DFT results

With r2SCAN, we obtain for CeHgSbO [P4/nmm, tetragonal] a cell volume (Z = 2) of 182.5 Å³.
Calculations on SrMg2Si2O7 [Imm2] with r2SCAN yield a cell volume V of 261.6 Å³ and a number of atoms in the cell of 24.